DFT results

crystal & space group & theory & remark & result \\
\hline
CsLu2F7 & Cmmm & SevenNet-0 (machine-learned potential) & - & conventional cell volume 340.7 Å³; number of formula units Z 2 \\
Pd$_{2}$PtAl & P4/mmm & DFT (r2SCAN) & - & unit cell volume 58.15 Å³; number of formula units Z 1 \\
rutile VO2 & P42/mnm & DFT (PBEsol) & doubtful & unit cell volume (6 atoms) 57.34 Å³ \\
WRe3 & P4/mmm & PET-OMat-S (machine-learned potential) & - & unit cell volume (4 atoms) 61.63 Å³; volume per atom 15.41 Å³ \\
PrAuGe & P6$_{3}$mc & DFT (r2SCAN) & - & unit-cell volume (Z = 2) 139.3 Å³ \\
AuInO2 & P63/mmc & DFT (PBEsol) & - & unit cell volume 117.3 Å³; number of atoms in the cell 8 \\
cubic SrF2 & Fm-3m & DFT (r2SCAN) & - & unit cell volume (12 atoms) 194.2 Å³ \\
Li6CO & P-6m2 & DFT (PBEsol) & - & unit cell volume 78.75 Å³; number of formula units Z 1 \\
Ga$_{3}$AlP$_{2}$As$_{2}$ & P3m1 & DFT (r2SCAN) & - & unit cell volume 172.3 Å³; number of formula units Z 1 \\
Ti$_{4}$CuAg & Cmmm & DFT (r2SCAN) & - & unit cell volume (Z = 2) 194.2 Å³ \\
RhPdZnGa & F$\bar{4}$3m & DFT (r2SCAN) & - & unit-cell volume (Z = 4) 219.4 Å³; volume per atom 13.72 Å³ \\
Ti6MnSb & Pm-3 & DFT (r2SCAN) & - & unit cell volume 138.8 Å³; number of atoms in the cell 8 \\